Within r2SCAN+D4, rutile chromium(IV) oxide [P4$_{2}$/mnm] is found to have a unit cell volume of 56.04 Å³, a number of formula units Z of 2 and a volume per atom of 9.340 Å³.
Within PBE0, Bi$_{2}$Si$_{6}$O$_{15}$ [P6$_{3}$/m] is found to have a unit cell volume of 659.6 Å³, a number of formula units Z of 2 and a volume per atom of 14.34 Å³.
Within PBE, CuPt-ordered In$_{2}$PAs [R3m] is found to have a unit cell volume (hexagonal axes) of 334.5 Å³, a number of formula units Z of 3 and a volume per atom of 27.88 Å³.
Within r2SCAN+U+rVV10, IrNiCl$_{5}$ [P-1] is found to have a unit cell volume of 283.1 Å³ and a number of formula units Z of 2.
ordered Hg$_{0.25}$Zn$_{0.75}$S [P3m1] was studied in PET-OMat-S+D3(BJ) (machine-learned potential), where its unit cell volume (8 atoms) equals 167.6 Å³ and its volume per atom equals 20.94 Å³.
Mg$_{2}$BaO$_{3}$ [Immm] was studied in LDA, where its unit cell volume equals 152.4 Å³, its number of atoms in the cell equals 12 and its volume per atom equals 12.70 Å³.
Within PBE, HfLaSbO$_{6}$ [P312] is found to have a unit cell volume (9 atoms) of 132.9 Å³.
CuCd$_{5}$ [P4/mmm] was studied in PET-MAD-S 1.6 (machine-learned potential), where its unit cell volume equals 116.3 Å³ and its number of atoms in the cell equals 6.
BiSbSe3 [Pnma] was studied in SevenNet-l3i5+D3(BJ) (machine-learned potential) (remark: doubtful: it relaxed to a cell whose proportions differ from the given one's by over 8%), where its unit cell volume equals 538.5 Å³ and its number of formula units Z equals 4.
Within PET-MAD-S 1.6 (machine-learned potential), Hg2PCl [R3m] is found to have a unit cell volume (hexagonal axes, 12 atoms) of 340.3 Å³ and a volume per atom of 28.36 Å³.
CsCl-type BeCu was studied in r2SCAN, where its unit cell volume equals 19.14 Å³, its number of formula units Z equals 1 and its volume per atom equals 9.570 Å³.
Mg$_{5}$LaBaSi$_{3}$ [Imm2] was studied in MACE-MPA-0 (machine-learned potential), where its unit cell volume equals 967.9 Å³, its number of formula units Z equals 4 and its volume per atom equals 24.20 Å³.
Within HSE06, Ni$_{4}$WMo$_{3}$V$_{8}$ [I4/mmm] is found to have a unit cell volume of 415.8 Å³ and a number of atoms in the cell of 32.
Within r2SCAN, cubic barium metatitanate [Pm-3m] is found to have a unit cell volume of 63.72 Å³ and a number of atoms in the cell of 5.
Within r2SCAN, defect chalcopyrite mercury selenogallate is found to have a unit cell volume of 366.1 Å³ and a number of formula units Z of 2.
Within PBEsol, Ba2PbSnO6 [P4/mmm] is found to have a unit cell volume (10 atoms) of 148.7 Å³.
Within r2SCANh, BaCa3Ti4O12 [I4mm] is found to have a unit cell volume of 484.8 Å³ and a number of formula units Z of 2.
Within HSE06, PtCo [Pmma] (remark: not the ground state) is found to have a unit cell volume of 56.70 Å³, a number of atoms in the cell of 4 and a volume per atom of 14.17 Å³.
ordered GaSb$_{0.25}$As$_{0.75}$ [Cmc2$_{1}$] was studied in GFN1-xTB (tight binding), where its unit cell volume (32 atoms) equals 808.1 Å³.
SnMgAg$_{2}$S$_{3}$Se [Cm] was studied in PET-OMAD-S+D3(BJ) (machine-learned potential), where its unit cell volume (16 atoms) equals 371.3 Å³ and its volume per atom equals 23.21 Å³.
Within r2SCAN+rVV10, MgHg3Te4 [P-43m] is found to have a unit cell volume (8 atoms) of 275.1 Å³.
Within r2SCAN, Cd3Ga2Te6 [C2] is found to have a unit cell volume (22 atoms) of 740.1 Å³.
GaAsO$_{4}$ (gallium(III) arsenate) [C222$_{1}$] was studied in PBEsol, where its unit cell volume equals 361.0 Å³ and its number of formula units Z equals 4.
Within r2SCAN, BaAl$_{2}$O$_{7}$B$_{2}$ [R32] is found to have a unit cell volume (hexagonal axes) of 535.3 Å³ and a number of atoms in the cell of 36.